First-principles data

KF (Fm-3m)
functional: DFT (LDA)
calculated VBM–CBM gap: 6.40 eV
measured: band gap 10.9 eV (rocksalt, 80 K, direct, Γ15(3/2)-Γ1 interband threshold, optical absorption)